At the DFT-r2SCAN level, AgAl5S8 [F-43m, #216] shows a powder d_eff of 3.31 pm/V, a maximum SHG coefficient d for parallel pump and harmonic polarizations of 4.52 pm/V, a refr. index of 2.439 and a Miller coefficient of 0.027 pm/V.

According to DFT-r2SCAN, WMo3Se2S6 [P-6m2, #187] has a powder d_eff of 1.30 pm/V, a maximum SHG coefficient d for parallel pump and harmonic polarizations of 1.88 pm/V and a Miller coefficient of 0.001 pm/V.

According to DFT-r2SCAN, Ca2Ga2SiO6(OH)2 [I-42m, #121] has a powder d_eff of 0.68 pm/V, a maximum SHG coefficient d for parallel pump and harmonic polarizations of 0.92 pm/V and a Miller coefficient of 0.102 pm/V.

According to DFT-r2SCAN, ZnTiAs2O6 [Cm, #8] has a powder d_eff of 5.72 pm/V, a maximum SHG coefficient d for parallel pump and harmonic polarizations of 9.38 pm/V and a Miller coefficient of 0.168 pm/V.

According to DFT-r2SCAN, Ba5OSe4 [I4, #79] has a powder d_eff of 3.00 pm/V, a maximum SHG coefficient d for parallel pump and harmonic polarizations of 7.29 pm/V and a Miller coefficient of 0.059 pm/V.

According to DFT-r2SCAN, Zn8TeSe7 [F-43m] has a powder d_eff of 22.3 pm/V, a maximum SHG coefficient d for parallel pump and harmonic polarizations of 30.4 pm/V, a refr. index of 2.574 and a Miller coefficient of 0.125 pm/V.

According to DFT-r2SCAN, GeTa2O6 [Cc] has a powder d_eff of 3.65 pm/V, a maximum SHG coefficient d for parallel pump and harmonic polarizations of 8.54 pm/V and a Miller coefficient of 0.047 pm/V.

At the DFT-r2SCAN level, Sr3GeSe4 [Pmm2, #25] shows a powder d_eff of 91.2 pm/V, a maximum SHG coefficient d for parallel pump and harmonic polarizations of 159 pm/V and a Miller coefficient of 0.501 pm/V.

According to DFT-r2SCAN, ordered Mg0.25Cd0.75Te [P-43m, #215] has a powder d_eff of 36.3 pm/V, a maximum SHG coefficient d for parallel pump and harmonic polarizations of 49.5 pm/V, a refr. index of 2.587 and a Miller coefficient of 0.197 pm/V.

According to DFT-r2SCAN, AgNO3 [R3m, #160] has a powder d_eff of 5.87 pm/V, a maximum SHG coefficient d for parallel pump and harmonic polarizations of 8.79 pm/V and a Miller coefficient of 0.486 pm/V.

According to DFT-r2SCAN, BiAlO3 [R3m, #160] has a powder d_eff of 12.2 pm/V, a maximum SHG coefficient d for parallel pump and harmonic polarizations of 17.4 pm/V and a Miller coefficient of 0.152 pm/V.

According to DFT-r2SCAN, iodide sodalite (Na4Al3Si3O12I) has a powder d_eff of 0.32 pm/V, a maximum SHG coefficient d for parallel pump and harmonic polarizations of 0.44 pm/V, a refr. index of 1.533 and a Miller coefficient of 0.131 pm/V.

At the DFT-r2SCAN level, MgGa2Te4 [I-42m, #121] shows a powder d_eff of 56.8 pm/V, a maximum SHG coefficient d for parallel pump and harmonic polarizations of 77.7 pm/V and a Miller coefficient of 0.163 pm/V.

At the DFT-r2SCAN level, La4O4S3 [Amm2, #38] shows a powder d_eff of 5.05 pm/V, a maximum SHG coefficient d for parallel pump and harmonic polarizations of 8.99 pm/V and a Miller coefficient of 0.061 pm/V.

According to DFT-r2SCAN, cubic Na3PSe4 [I-43m] has a powder d_eff of 17.7 pm/V, a maximum SHG coefficient d for parallel pump and harmonic polarizations of 24.2 pm/V, a refr. index of 2.17 and a Miller coefficient of 0.348 pm/V.

According to DFT-r2SCAN, NaNiIO6 [P312, #149] has a powder d_eff of 10.1 pm/V, a maximum SHG coefficient d for parallel pump and harmonic polarizations of 14.6 pm/V and a Miller coefficient of 0.178 pm/V.

According to DFT-r2SCAN, LaTiTaO6 [C2] has a powder d_eff of 1.45 pm/V, a maximum SHG coefficient d for parallel pump and harmonic polarizations of 2.40 pm/V and a Miller coefficient of 0.031 pm/V.

At the DFT-r2SCAN level, Cu2Al2Se3S [C2, #5] shows a powder d_eff of 2.92 pm/V, a maximum SHG coefficient d for parallel pump and harmonic polarizations of 4.93 pm/V and a Miller coefficient of 0.016 pm/V.

At the DFT-r2SCAN level, Pb3Mg3(TeO6)(PO4)2 [P321, #150] shows a powder d_eff of 3.05 pm/V, a maximum SHG coefficient d for parallel pump and harmonic polarizations of 4.42 pm/V and a Miller coefficient of 0.216 pm/V.

At the DFT-r2SCAN level, MgTiIrGa [F-43m, #216] shows a powder d_eff of 19.4 pm/V, a maximum SHG coefficient d for parallel pump and harmonic polarizations of 26.5 pm/V, a refr. index of 4.402 and a Miller coefficient of 0.003 pm/V.

At the DFT-r2SCAN level, Na2MgSiO4 [Pc, #7] shows a powder d_eff of 0.22 pm/V, a maximum SHG coefficient d for parallel pump and harmonic polarizations of 0.43 pm/V and a Miller coefficient of 0.076 pm/V.